DFT results

Zn4InGaO7 (P63/mmc), uniaxial strain ∥ [1-100]: +3% by PBEsol (remark: doubtful) -> average electronic part of the relative permittivity 4.839, directionally averaged long-wavelength refractive index 2.200
rock-salt LaSb (Fm-3m), (110) facet, terminated by LaSb over LaSb by r2SCAN+rVV10 -> direction-averaged surface stress (tensile positive) 0.8 N/m
AgNbO(SeO3)2 (Cmcm), CB electrons by HSE06 + SOC -> thermopower S with 1e+18 carriers/cm³ at 900 K -779 μV K⁻¹, thermopower S with 1e+19 carriers/cm³ at 900 K -580 μV K⁻¹, thermopower S with 1e+20 carriers/cm³ at 900 K -383 μV K⁻¹, thermopower S with 1e+21 carriers/cm³ at 900 K -190 μV K⁻¹
Pm-3m YMg(100) on Cm ScAl3N4(010) [wurtzite (11-20)] by r2SCAN+rVV10 (remark: this method failed a lab check: work of separation) -> work of separation 2.17 J/m2
Sc5TiRh6 (Cmmm) by r2SCAN -> shear modulus 49.6 GPa, Young's modulus 135 GPa, Poisson ratio (ν) 0.36, mass per unit volume 7.57 g/cc, B 156 GPa, universal anisotropy factor A_U 0.18
CsSnBi (P3m1) by HSE06 with spin-orbit coupling -> uniaxial spin fraction at the CB edge (HSE06) 50 %, spin splitting at the bottom of the conduction band with the HSE06 hybrid functional 70 meV, HSE06+SOC band gap 0.15 eV, VBM spin splitting (HSE06) 273 meV, linear-in-k spin-splitting parameter of the conduction band edge from HSE06 1.78 eV Å, overall weight of one spin axis in the CB-edge spin texture with the HSE06 hybrid functional 50 %
Ba2SrMgO (P4/mmm) by PBEsol -> formation energy -1.07 eV per atom
La3C2 (P-3m1) by MACE-MPA-0 (machine-learned potential) -> formation energy -0.10 eV per atom